Simulation summary

When rhombohedral NbV2W2 in R-3m, #166 is calculated with r2SCAN, the interband contribution to ε2 at 3 eV is 18 and the interband contribution to ε2 at 5 eV is 19.